First-principles data

Fr2AgCmF6 (Fm-3m)
functional: HSE06
calculated least direct gap: 4.90 eV
calculated band gap with spin-orbit coupling: 3.97 eV

Sr2(O2)F2 (C2/m)
functional: HSE06+D3
calculated least direct gap: 5.49 eV
density: 4.49 g/cm³
energy above competing phases: 21 meV/atom

C19H13Br2N3O2 (C2/c)
functional: HSE06
calculated least direct gap: 3.50 eV
calculated band gap with spin-orbit coupling: 3.49 eV

AgBr2Cl6 (C2/c)
functional: HSE06
calculated least direct gap: 1.38 eV

NaBiSe2 (R-3m)
functional: HSE06
calculated least direct gap: 1.83 eV

Na3Al(SO4)3 (R-3)
functional: r2SCAN
calculated least direct gap: 6.58 eV

PbZrO3 (Pbam)
functional: HSE06
calculated least direct gap: 3.85 eV
calculated band gap with spin-orbit coupling: 3.56 eV
calculated least direct gap with spin-orbit coupling: 3.56 eV

BaCu2O2 (I4_1/amd)
functional: HSE06
calculated least direct gap: 2.58 eV
calculated band gap with spin-orbit coupling: 2.55 eV

Ba3La2MoO9 (P-3m1)
functional: r2SCAN
calculated least direct gap: 2.44 eV

Rb6CaI8 (R-3)
functional: r²SCAN+rVV10
calculated least direct gap: 4.25 eV
calculated band gap with spin-orbit coupling: 3.94 eV

SiSe2 (P2_1/c)
functional: HSE06
calculated least direct gap: 3.09 eV
calculated band gap with spin-orbit coupling: 3.08 eV
expt.: SiSe2 (phase not stated): band gap 2.4 eV

CuCdPu2O8 (Cmmm)
functional: r²SCAN+U
calculated least direct gap: 1.11 eV
calculated band gap with spin-orbit coupling: 0.96 eV